- YTiAl4 [No. 216]: r2SCAN V_zz(Y) 0.00 ×10²¹ V/m², V_zz(Ti) 0.00 ×10²¹ V/m², V_zz(Al) 0.55 ×10²¹ V/m², EFG asymmetry parameter η at the Al site 0.00, Al NQCC (absolute value) 1.94 MHz, position of the highest-frequency peak in the aluminum NQR spectrum 0.581 MHz